formula	symmetry	system	method	result
rhombohedral Mg₃Zn₂SeTe₄	R3m, #160	-	PET-OMAD-S (machine-learned potential)	shear modulus (Hill average) 14.78 GPa; Young's modulus (Hill average) 39.53 GPa; elastic constant C11 61.85 GPa; elastic constant C12 29.30 GPa; elastic constant C13 26.95 GPa; elastic constant C33 74.59 GPa
tetragonal strontium trisulfide (SrS₃)	P4̄2₁m, #113	(101) surface, terminated by S over Sr	r2SCAN	calculated gap at face 1.72 eV
BaRhF5	P212121	at 600 K	r2SCAN	median free path (heat carriers) 5.1 nm; median speed (heat carriers) 2.0 km/s; median lifetime (heat carriers) 2.2 ps
Cu₂HgSiSe₁.₅S₂.₅	Pmn2₁, #31	statistically disordered mixed crystal	HSE06	calculated band gap 1.4 eV